Computed values

triclinic Ge34Sb5 (space group P-1), (001) surface plane
functional: r2SCAN
molecular H2O adsorption energy (DFT, r2SCAN): -0.45 eV